Simulation summary

cubic TiFeCoIn (F-43m, #216) / vdW-DF2 / conventional cell volume (Z = 4): 236.3 Å³ / volume per atom: 14.77 Å³
Cd5SSe2Te2 (R3m) / r²SCAN / conventional cell volume (hexagonal axes): 732.0 Å³ / number of formula units Z: 3
monoclinic B4N3P (Pm, #6) / PET-MAD-S 1.6+D3(BJ) (machine-learned potential) / conventional cell volume (Z = 1): 58.18 Å³
rhombohedral Ba2BeAl2Si3O12 (R3, #146) / r²SCAN / conventional cell volume (hexagonal axes): 863.4 Å³ / number of formula units Z: 3
orthorhombic NbWRuCo5 (Pmm2, #25) / SG4 / conventional cell volume (Z = 1): 94.88 Å³
Pt4B (Pmma) / r²SCAN / conventional cell volume: 144.7 Å³ / number of formula units Z: 2
orthorhombic VWRh10 (Imm2, #44) / GGA-PBEsol / conventional cell volume: 325.5 Å³ / number of atoms in the cell: 24 / volume per atom: 13.56 Å³
InGaTe2 (P4/mmm) / LDA / conventional cell volume: 104.7 Å³ / number of formula units Z: 1
ferroelectric LN (R3c, #161) / BLYP / conventional cell volume (hexagonal axes): 336.0 Å³ / number of atoms in the cell: 30
wittichenite (BiCu3S3) / PBE+D3 (remark: it relaxed far from the starting structure) / conventional cell volume: 490.8 Å³ / number of formula units Z: 4
tetragonal Ba2Eu2Sb2O (I4/mmm, #139) / r²SCAN+rVV10 / conventional cell volume: 441.1 Å³ / number of atoms in the cell: 14
orthorhombic Sb2WO6 (Aea2, #41) / LDA / conventional cell volume (36 atoms): 470.5 Å³ / volume per atom: 13.07 Å³
Hg2Zn3SeS3Te (Pm) / r²SCAN / conventional cell volume: 490.3 Å³ / number of formula units Z: 2 / volume per atom: 24.51 Å³
monoclinic Ba2SiTe4 (P2_1/m, #11) / r²SCAN+rVV10 / conventional cell volume: 519.1 Å³ / number of formula units Z: 2 / volume per atom: 37.08 Å³
orthorhombic Ba3Cu3Sc3InO12 (I222, #23) / r²SCAN+U / conventional cell volume: 1207 Å³ / number of atoms in the cell: 88 / volume per atom: 13.72 Å³
Ir2Ni6GeSi7 (Pm) / SevenNet-l3i5 (machine-learned potential) / conventional cell volume: 207.8 Å³ / number of formula units Z: 1
Mg3PbS4 (Pm-3m) / GGA-PBEsol / conventional cell volume: 160.2 Å³ / number of atoms in the cell: 8
rhombohedral Tl3VSe3S (R3m, #160) / MACE-MPA-0 (machine-learned potential) / conventional cell volume (hexagonal axes): 697.4 Å³ / number of atoms in the cell: 24 / volume per atom: 29.06 Å³
rhombohedral Sn2SbTe (R3m, #160) / r²SCAN+rVV10 / conventional cell volume (hexagonal axes): 372.1 Å³ / number of formula units Z: 3
rhombohedral Ni3Te2S2 (R-3c, #167) / r²SCAN / conventional cell volume (hexagonal axes, 42 atoms): 758.9 Å³ / volume per atom: 18.07 Å³
rhombohedral Sc3Pt4 (R-3, #148) / r²SCAN / conventional cell volume (hexagonal axes, 42 atoms): 732.9 Å³ / volume per atom: 17.45 Å³
orthorhombic Cd2SbVO6 (Cmc2_1, #36) / PBE+U / conventional cell volume: 560.4 Å³ / number of atoms in the cell: 40
C3H7NO2S (P212121) / r²SCAN+D3(BJ) / conventional cell volume: 518.1 Å³ / number of formula units Z: 4
orthorhombic W3MoO12 (Pmm2, #25) / r²SCAN / conventional cell volume: 224.5 Å³ / number of formula units Z: 1 / volume per atom: 14.03 Å³